Computed values

According to r2SCAN, Al1 In1 O6 W1 [P312] (-1% biaxial strain parallel to (10-10)) has a lowest optical phonon at the zone centre (negative if imaginary) of 110.3 cm⁻¹, a mean electronic relative permittivity of 5.223 and a long-wavelength refractive index (mean over directions) of 2.285.
At the r²SCAN with spin–orbit coupling level, hole carriers in lithium hydrogen sulfate (LiHSO4) [P2_1/c] (remark: The holes are so heavy that they may hop rather than move in bands, which the calculation assumes) shows a Seebeck coefficient at 300 K (doping 1e+18 per cm³) of 810 μV/K, a Seebeck coefficient at 300 K (doping 1e+19 per cm³) of 612 μV/K, a Seebeck coefficient at 300 K (doping 1e+20 per cm³) of 414 μV/K and a Seebeck coefficient at 300 K (doping 1e+21 per cm³) of 215 μV/K.